We ran LAK on Cd4SeSPo2 [I-4] and found that its volume of the conventional unit cell is 547.6 Å³ and its number of formula units Z is 2.

When Zn₂SSe [I4₁/amd, No. 141] is calculated with MACE-MPA-0 (machine-learned potential), the volume of the conventional unit cell is 286.8 Å³, the number of atoms in the cell is 16 and the volume per atom is 17.93 Å³.

When Cu₃Ba₂O₅ [Cmmm, No. 65] is calculated with r²SCAN+U, the volume of the conventional unit cell is 299.8 Å³, the number of atoms in the cell is 20 and the volume per atom is 14.99 Å³.

When Pd4SnPb [Pmn21] is calculated with PET-MAD-S 1.6 (machine-learned potential), the volume of the conventional unit cell is 209.5 Å³ and the number of formula units Z is 2.

We ran DFT-r2SCAN on double perovskite NbYbSr₂O₆ and found that its volume of the conventional unit cell (Z = 2) is 276.6 Å³ and its volume per atom is 13.83 Å³.

When Bi₂O₉S₂ [C2, No. 5] is calculated with DFT-PBE, the volume of the conventional unit cell (Z = 2) is 422.2 Å³.

We ran SCAN on V₁₃O₁₆ [Fmm2, No. 42] and found that its volume of the conventional unit cell is 1154 Å³ and its number of atoms in the cell is 116.

When Ge2Bi2S5 [P-3m1] is calculated with DFT (LDA), the volume of the conventional unit cell (Z = 1) is 196.7 Å³.

When ScZrRuIr [F-43m] is calculated with r²SCAN+rVV10, the volume of the conventional unit cell (Z = 4) is 269.2 Å³.

We ran DFT-r2SCAN on Ag₃₂TcY₃₁ [Im3̄m, No. 229] and found that its volume of the conventional unit cell (Z = 2) is 3009 Å³.

When Be₃Cu₂Ni [P3̄m1, No. 164] is calculated with DFT-r2SCAN, the volume of the conventional unit cell is 55.62 Å³ and the number of atoms in the cell is 6.

When Fe₂Ag₂Sr₃O₅S₂ [I4/mmm, No. 139] is calculated with DFT-r2SCAN, the volume of the conventional unit cell is 432.3 Å³ and the number of formula units Z is 2.